Computed values

CuTaO2F2 (Cmcm)
functional: DFT (r2SCAN)
magnetic moment per formula unit: 0.00 μB

diantimony trioxide (Pnma, #62)
functional: HSE06+D3
magnetic moment per formula unit: 0.00 μB

Al₂RhCo (P4/mmm, #123)
functional: AM05
magnetic moment per formula unit: 0.19 μB

C24H32CoN10O10 (P-1)
functional: r²SCAN+rVV10
magnetic moment per formula unit: 3.00 μB

Au2InBi (P-6m2)
functional: DFT (r2SCAN)
magnetic moment per formula unit: 0.00 μB

sillenite FeBi₂₅O₄₀ (P23, #195)
functional: r²SCAN+U
remark: the magnetic order is undecided
magnetic moment per formula unit: 5.00 μB

C₈H₂₀AsLiO₄ (C2/c, #15)
functional: r²SCAN+rVV10
remark: another spin order may be lower
magnetic moment per formula unit: 2.00 μB

RhMnAs₂ (Pmn2₁, #31)
functional: DFT (r2SCAN)
magnetic moment per formula unit: 3.45 μB

Sr₅Sb₃ (P6₃/mcm, #193)
functional: r²SCAN+rVV10
magnetic moment per formula unit: 0.98 μB

Ni₅YGeSi₂ (Cmcm, #63)
functional: DFT (r2SCAN)
magnetic moment per formula unit: 0.00 μB

Mn4GaAl5 (C2/m)
functional: DFT (r2SCAN)
magnetic moment per formula unit: 11.49 μB

MgCs₂GeTe₂Se₂ (C2/c, #15)
functional: HSE06+D3
magnetic moment per formula unit: 0.00 μB

Cs3NbTe4 (Pnma)
functional: hybrid DFT (HSE06)
magnetic moment per formula unit: 0.00 μB

Pt₃NiFe₄ (C2/m, #12)
functional: DFT (r2SCAN)
magnetic moment per formula unit: 14.3 μB

Ga₄Ni₅Mn (P4/mmm, #123)
functional: DFT (r2SCAN)
remark: another spin order may be lower
magnetic moment per formula unit: 4.53 μB

Mg₆GeO₈ (Fm3̄m, #225)
functional: hybrid DFT (HSE06)
magnetic moment per formula unit: 0.00 μB